Within r2SCAN+rVV10, amorphous Si56Ge23Na21 oxide (remark: a learned potential made the glass; this method failed its lab check; its conductivities tend to be low) is found to have a Allen-Feldman thermal conductivity (600 K) of 0.798 W/(m K).
NbMn4Ru [F-43m] was studied in r2SCAN, where its nearest neighbours (Mn–Mn) equals 2.41 Å, its nearest neighbours (Mn–Ru) equals 2.84 Å and its nearest neighbours (Nb–Mn) equals 2.84 Å.
AuIn2 [R-3m] was studied in r2SCAN, where its density equals 9.66 g/cm³, its cohesive energy equals 2.93 eV/atom and its states at Fermi level equals 0.371 per eV per atom. In experiments on AuIn2 (Fm-3m), the density is 10.3 g/cm³.
YOsB2 [Pnma] was studied in r2SCAN, where its elastic constant (C11) equals 372 GPa, its elastic constant (C12) equals 86.7 GPa, its elastic constant (C13) equals 137 GPa, its elastic constant (C22) equals 431 GPa, its elastic constant (C23) equals 155 GPa and its elastic constant (C33) equals 380 GPa.
C14H30CoN2O16(100) surface [P-1, triclinic] (O termination above O and CH4O) was studied in r2SCAN+U+rVV10, where its tensile surface stress averaged over directions equals 0.2 N/m.
Ga3NP2 [Imm2, orthorhombic] was studied in MACE-MPA-0 (machine-learned potential), where its volume equals 17.5 Å³/atom.
Hole-type charge carriers in half-Heusler NbIrGe [F-43m, cubic] was studied in HSE06+SOC, where its Seebeck coefficient at 300 K (doping 1e+18 per cm³) equals 613 μV/K, its Seebeck coefficient at 300 K (doping 1e+19 per cm³) equals 416 μV/K, its Seebeck coefficient at 300 K (doping 1e+20 per cm³) equals 229 μV/K and its Seebeck coefficient at 300 K (doping 1e+21 per cm³) equals 98 μV/K.
The Al(Si)–Pt(Si) complex in Si was studied in HSE06, where its net spin moment (charge +1) equals 0 μB and its net spin moment (charge 0) equals 1 μB.
Cd2SnAs4 [Pnma, orthorhombic] was studied in r2SCAN+SOC, where its valence spin splitting equals 0.00 meV, its valence spin splitting coefficient α equals 0.00 eV Å, its conduction spin splitting equals 0.00 meV and its conduction spin splitting coefficient α equals 0.00 eV Å.
Pd8In2Se [P4/mmm, tetragonal] was studied in r2SCAN, where its mean interband ε2 from 800 to 2500 nm equals 55.
Sc5Co2Zn [I4/mcm, tetragonal] was studied in r2SCAN, where its electrons outside the atoms per formula unit equals 0.04.
Within r2SCAN+rVV10 and r2SCAN, Ga2Te5 [C2/m, monoclinic] is found to have an electron Frohlich coupling of 0.939, an electron polaron binding of 14 meV, a hole Frohlich coupling of 0.758, a hole polaron binding of 11 meV, a hole polaron mass of 0.38 m_e and a mean longitudinal polar phonon of 14 meV.
Within r2SCAN+D3(BJ), HfTi2S6 [P-31m] (-0.5% biaxial strain in the (0001) plane) is found to have an energy relative to the unstrained cell of 0.580 meV/atom and a mean in-plane stress, positive in tension of -0.927 GPa.
Within r2SCAN, Ra3SeO6 [R-3, rhombohedral] is found to have an electron density of states mass of 0.38 m_e, an effective density of conduction states at 300 K of 5.8e+18 per cm³, a distance to the next conduction band of 1.76 eV, a hole mass of 7.7 m_e, a hole density of states mass of 26 m_e and an effective density of valence states at 300 K of 3.3e+21 per cm³.
Within r2SCAN, In2Al3P2Sb3 [Cm] is found to have a lattice constant a of 7.416 Å, a lattice constant b of 4.282 Å and a lattice constant c of 17.71 Å.
TiPt8 [I4/mmm] was studied in r2SCAN, where its permittivity at 633 nm (ε1) equals -8.0 and its permittivity at 633 nm (ε2) equals 31.
LiPbCl3 [Pm] was studied in optB86b-vdW, where its formation energy equals -1.56 eV/atom.
Within r2SCAN, Y3Pd5Ga6 [Pmmn] is found to have a nearest neighbours (Pd–Ga) of 2.55 Å, a nearest neighbours (Y–Pd) of 2.96 Å and a nearest neighbours (Y–Ga) of 2.99 Å.
Within PET-OMAD-S (machine-learned potential), InAl5PAs5 [Pmm2, orthorhombic] is found to have a mean lattice thermal conductivity at 300 K of 22.84 W/(m K) and a mean lattice thermal conductivity at 300 K with a single isotope of each element of 22.85 W/(m K).
Within r2SCAN+SOC, electron carriers in AgCN4H4 [P-1, triclinic] is found to have a Seebeck coefficient at 900 K (doping 1e+18 per cm³) of -752 μV/K, a Seebeck coefficient at 900 K (doping 1e+19 per cm³) of -554 μV/K, a Seebeck coefficient at 900 K (doping 1e+20 per cm³) of -357 μV/K and a Seebeck coefficient at 900 K (doping 1e+21 per cm³) of -167 μV/K.
P on As's site in AuGeAs [C2] (in the growth that favours it most) was studied in r2SCAN with HSE06 band edges, where its formation energy with Fermi level in mid gap equals 0.20 eV.
Within r2SCAN+U, Fr2MnV2O6Br2 [Cmm2] is found to have a largest spin moment within a sphere of 4.06 μB.
Within r2SCAN+rVV10, Fm-3m MnSe(100) covered by Fm-3m YP(100) is found to have a shortest distance across of 2.63 Å and an interface dipole of -0.69 eV.
Within PBEsol, ordered Ga1.5Al0.5NSb [R3m, rhombohedral] is found to have a formation energy of -0.15 eV/atom.